## In5AlSb6 [No. 8]
r²SCAN results
unit cell volume: 820.3 Å³
number of atoms in the cell: 24

## Mg3Y [No. 221]
rev-vdW-DF2 results
unit cell volume: 100.0 Å³
number of formula units Z: 1
volume per atom: 25.00 Å³

## Ca2HfVSb4 [No. 10]
HSE06 results
unit cell volume: 217.7 Å³
number of atoms in the cell: 8
volume per atom: 27.21 Å³

## Cd7Se2Te5 [No. 160]
Stillinger-Weber (force field) results
unit cell volume (hexagonal axes, Z = 3): 1348 Å³
volume per atom: 32.09 Å³

## SiO2 [P212121]
BKS (force field) results
unit-cell volume (Z = 4): 158.1 Å³

## Au2GeBi [No. 59]
r²SCAN results
volume of the unit cell: 180.2 Å³
number of formula units Z: 2

## HfSnO4 [P21/m]
PBE results
volume of the conventional unit cell: 142.4 Å³
number of formula units Z: 2

## Cu2SnTe3 [No. 44]
PBEsol results
conventional cell volume (12 atoms): 335.5 Å³